Simulation summary

We ran DFT-r2SCAN on intermetallic AuGa₈ (space group I4/mmm, No. 139) and found that its conventional cell volume (18 atoms) is 317.3 Å³ and its volume per atom is 17.63 Å³.

When barium magnesium germanide (BaMgGe) (space group P2₁3, No. 198) is calculated with DFT-r2SCAN, the cell volume (Z = 4) is 383.7 Å³.

We ran DFT-r2SCAN on barium ruthenium oxide (Ba₄RuO₆) (space group R3̄c, No. 167) and found that its volume of the conventional unit cell (hexagonal axes) is 1149 Å³, its number of atoms in the cell is 66 and its volume per atom is 17.41 Å³.

We ran DFT-PBEsol on CdZnSnGeO₆ (space group R3, No. 146) (remark: doubtful: it relaxed to a cell whose proportions differ from the given one's by over 8%) and found that its volume of the unit cell (hexagonal axes) is 350.1 Å³ and its number of formula units Z is 3.